DFT results

According to GGA-PBEsol, Al$_3$Au$_4$Sn (space group No. 229) has a lowest optical phonon at the zone centre (negative if imaginary) of -52.21 cm⁻¹.
At the SevenNet-l3i5 (machine-learned potential) level, Sr$_2$MnO$_4$ (space group No. 139) (-1.2% biaxial strain in the (100) plane) (remark: not the ground state) shows a lowest optical phonon at the zone centre (negative if imaginary) of 114.6 cm⁻¹.
At the MACE-MPA-0 (machine-learned potential) level, LuTa$_2$Ge$_2$ (space group No. 139) shows a lowest optical phonon at the zone centre (negative if imaginary) of 38.53 cm⁻¹.
According to GAM, HfSiO$_4$ (space group No. 186) (on the lattice of TiSiO4) has a lowest optical phonon at the zone centre (negative if imaginary) of -204.8 cm⁻¹.